Calculated properties

Q: What does r²SCAN+rVV10 give for monoclinic Hg3H5F5O3 (#4)?
A: The cell volume is 363.5 Å³ and the number of formula units Z is 2.

Q: What does r2SCAN give for TlCuPu2S4 (Cmcm)?
A: The unit cell volume (Z = 4) is 772.5 Å³.

Task: estimate the PET-OMAD-S+D3(BJ) (machine-learned potential) result for tetragonal Na2KCsTe2 (#99).
Answer: unit cell volume 206.0 Å³ and number of formula units Z 1

Task: estimate the PBEsol result for tetragonal Ru3CaSr2O9 (#123).
Answer: volume of the conventional unit cell 177.4 Å³ and number of formula units Z 1

Q: What does Hartree-Fock give for orthorhombic In4GaAs3N2 (#44)?
A: The unit-cell volume (20 atoms) is 434.6 Å³.

Task: estimate the PBEsol result for tetragonal Ba2SiO4 (#139).
Answer: unit cell volume 191.8 Å³ and number of atoms in the cell 14

Q: What does r2SCAN give for tetragonal Nb7BaO9 (#123)?
A: The unit cell volume (17 atoms) is 219.6 Å³.

Q: What does PET-OMat-S (machine-learned potential) give for tetragonal CoFeTa2Zr2 (#90)?
A: The conventional cell volume (12 atoms) is 202.6 Å³.

Q: What does r²SCAN+U give for CuMn2O4 (I41/a)?
A: The unit cell volume (28 atoms) is 294.6 Å³ and the volume per atom is 10.52 Å³.

Q: What does r2SCAN give for rhombohedral Ga2InSe2 (#160)?
A: The unit cell volume (hexagonal axes) is 345.7 Å³ and the number of formula units Z is 3.

Q: What does r2SCAN give for orthorhombic Sr2V3O18Se5 (#62)?
A: The unit cell volume is 1628 Å³, the number of atoms in the cell is 112 and the volume per atom is 14.54 Å³.

Task: estimate the HSE06 result for monoclinic In2PSb (#5).
Answer: cell volume V 719.8 Å³ and number of formula units Z 6

Task: estimate the r²SCAN+rVV10 result for tetragonal Ba2PO4I (#140).
Answer: volume of the conventional unit cell (Z = 4) 626.6 Å³

Q: What does GFN1-xTB (tight binding) give for cubic CdPd7 (#225)?
A: The volume of the conventional unit cell is 510.2 Å³ and the number of atoms in the cell is 32.

Q: What does LAK give for orthorhombic CaCl2 (Pnnm)?
A: The unit-cell volume (6 atoms) is 166.9 Å³.

Q: What does r²SCAN+D4 give for BaBiO2Cl (Cmcm)?
A: The unit-cell volume (20 atoms) is 435.2 Å³.

Q: What does r²SCAN0 give for antifluorite K2O?
A: The volume of the unit cell is 253.7 Å³ and the number of atoms in the cell is 12.

Q: What does r2SCAN give for rhombohedral AlSr3Li4P2 (#160)?
A: The unit cell volume (hexagonal axes, 30 atoms) is 727.2 Å³.

Q: What does HSE06 give for 1T-TiSe2 (#164)?
A: The volume of the conventional unit cell (Z = 1) is 73.29 Å³.

Q: What does r²SCAN+rVV10 give for monoclinic Cs4P2Se9 (#15)?
A: The volume of the unit cell (Z = 4) is 2077 Å³ and the volume per atom is 34.61 Å³.

Task: estimate the PET-OMAD-S (machine-learned potential) result for cubic InTa3C (#221).
Answer: unit cell volume 79.07 Å³ and number of atoms in the cell 5

Task: estimate the r2SCAN result for BiCr3S6 (C2/m).
Answer: unit cell volume (20 atoms) 417.0 Å³ and volume per atom 20.85 Å³

Task: estimate the r2SCAN result for monoclinic TiCd31O16Te16 (#5).
Answer: conventional cell volume 3044 Å³, number of formula units Z 2 and volume per atom 23.78 Å³

Task: estimate the r2SCAN result for orthorhombic Y3GeO2 (#71).
Answer: cell volume (Z = 2) 212.2 Å³

Task: estimate the r2SCAN result for triclinic Sr2BiSbV2O10 (#1).
Answer: cell volume 252.3 Å³ and number of formula units Z 1

Task: estimate the PET-MAD-S 1.6 (machine-learned potential) result for monoclinic Zn3Au2Sc2 (#12).
Answer: conventional cell volume 245.5 Å³ and number of formula units Z 2

Q: What does r2SCAN give for hexagonal Cu3Pt2Ca (#191)?
A: The cell volume is 96.24 Å³ and the number of atoms in the cell is 6.

Task: estimate the r²SCAN+U result for AgCd2Ti2F14 (P21).
Answer: unit cell volume (Z = 2) 531.2 Å³

Q: What does MACE-MPA-0 (machine-learned potential) give for orthorhombic InV2Hf3 (#65)?
A: The cell volume (Z = 2) is 230.4 Å³.

Q: What does HSE06 give for Zr2GeC MAX phase (#194)?
A: The unit cell volume (Z = 2) is 131.0 Å³.

Q: What does PBE give for HoFe2Al9 (P6/mmm)?
A: The volume of the unit cell (Z = 1) is 196.8 Å³.

Task: estimate the PBEsol result for cubic VAlO4 (#216).
Answer: volume of the conventional unit cell (Z = 4) 505.2 Å³